With DFT-PBE, we obtain for ZrMoN2 [P-6m2, no. 187] a unit cell volume of 44.90 Å³ and a number of formula units Z of 1.
With DFT (r2SCAN), we obtain for Tb2Ti2O5S2 [I4/mmm, no. 139] a unit cell volume of 327.6 Å³ and a number of formula units Z of 2.
With DFT (r2SCAN), we obtain for calcium pyroniobate (Ca2Nb2O7) [C2/m, no. 12] a unit cell volume (Z = 2) of 351.7 Å³.
With DFT (r2SCAN), we obtain for BaAg2Au [R-3m, no. 166] a unit cell volume (hexagonal axes) of 322.7 Å³ and a number of formula units Z of 3.
With MACE-MPA-0+D3(BJ) (machine-learned potential), we obtain for ditantalum pentoxide (Ta2O5) [Pmmn, no. 59] a unit cell volume (14 atoms) of 196.7 Å³ and a volume per atom of 14.05 Å³.
Calculations on ordered Ge0.5Sn0.5S [C2/m, no. 12] with DFT (r2SCAN) yield a unit cell volume (16 atoms) of 359.9 Å³ and a volume per atom of 22.49 Å³.
Calculations on BaSr2CaSnSeS4 [P1, no. 1] with r2SCAN+rVV10 yield a unit cell volume of 553.8 Å³, a number of atoms in the cell of 20 and a volume per atom of 27.69 Å³.
With DFT-PBE, we obtain for Ti5Si3 [P63/mcm] a unit cell volume (Z = 2) of 249.2 Å³.
With WC, we obtain for La4GePTe2 [P2/m, no. 10] a unit cell volume of 245.9 Å³ and a number of formula units Z of 1.
With DFT (r2SCAN), we obtain for Ba2O [P3m1, no. 156] a unit cell volume (3 atoms) of 102.4 Å³.
With r2SCAN+rVV10, we obtain for Ga [P-3m1] a unit cell volume of 87.85 Å³ and a number of atoms in the cell of 5.
With PET-OMAD-S (machine-learned potential), we obtain for δ-AuSn [P63/mmc, no. 194] a unit cell volume of 89.98 Å³ and a number of atoms in the cell of 4.
Calculations on Ba2RhIrN2 [P4/mmm] with DFT (r2SCAN) yield a unit cell volume (Z = 1) of 129.1 Å³.
With DFT (r2SCAN), we obtain for NiAg4 [I4/mmm] a unit cell volume of 158.6 Å³ and a number of atoms in the cell of 10.
Calculations on CsCl-type NiMn with RPBE yield a unit cell volume (2 atoms) of 25.77 Å³.
With DFT (r2SCAN), we obtain for Li2CdSiS2Se2 [C2] a unit cell volume (Z = 2) of 353.8 Å³.